Within DFT-PBEsol, cubic MoAs<sub>2</sub> (#227) is found to have a unit cell volume of 1236 Å³ and a number of formula units Z of 8.

Within PBE+D3, tetragonal YbVO<sub>4</sub> (#141) is found to have a unit cell volume (24 atoms) of 313.9 Å³.